{"compound": "Cl6 Li2 Te1", "space_group": "P-31m", "method": "HSE", "calculated E_g (1L) [eV]": 3.80}